{"formula": "C4H4BrN2NaO3", "sg": "C2/c", "xc": "r²SCAN+rVV10", "electron effective mass along [010] [mₑ]": 11, "me* (5° from [101]) [mₑ]": 13, "me* (5° from [10−1]) [mₑ]": 22}
{"formula": "B8O", "sg": "Pm", "xc": "r2SCAN", "electron effective mass at 4° from the normal to the ab plane [mₑ]": 0.62, "electron effective mass along [010] [mₑ]": 0.71, "electron effective mass at 4° from the a axis [mₑ]": 1.2}
{"formula": "CsRbCuF6", "sg": "C2", "xc": "r2SCAN", "conduction-band effective mass at 21° from the c axis [mₑ]": 19, "electron effective mass along [010] [mₑ]": 26, "me* (19° from [101]) [mₑ]": 38}
{"formula": "NaLa2IrO6", "sg": "P21/c", "xc": "r2SCAN", "conduction-band effective mass at 18° from the c axis [mₑ]": 8.1, "electron eff. mass (18° off the (100) normal) [mₑ]": 12}
{"formula": "PmCrWO6", "sg": "P-31c", "xc": "r²SCAN+U", "electron effective mass in the ab plane [mₑ]": 5.5, "c-axis electron effective mass [mₑ]": 1.9}
{"formula": "Cu2CdSnTe4", "sg": "I-42m", "xc": "r²SCAN+rVV10", "electron effective mass in the ab plane [mₑ]": 0.17, "c-axis electron effective mass [mₑ]": 0.20}
{"formula": "CsPa2Br8", "sg": "P-1", "xc": "r²SCAN+rVV10", "effective mass of electrons in the [1−10] direction [mₑ]": 2.8}
{"formula": "Cs2U3MoO12", "sg": "R-3m", "xc": "r²SCAN+U", "electron effective mass in the ab plane [mₑ]": 13, "c-axis electron effective mass [mₑ]": 4.5}